At the r2SCAN+DMFT at 600 K with U = 6.3 eV, J = 0.76 eV and a fixed double counting, paramagnetic level, Fe₇B₃ (P6₃mc, No. 186) (u: 6.3, j: 0.76, double counting: fixed, bands: r2scan, kelvin: 600) shows a DMFT bandgap Eg in the PM phase of 0.0 eV, a largest long-time local moment (z component, paramagnetic DMFT) of 0.78 μB and a largest DMFT instantaneous local moment m_inst along the spin quantisation axis of 1.90 μB.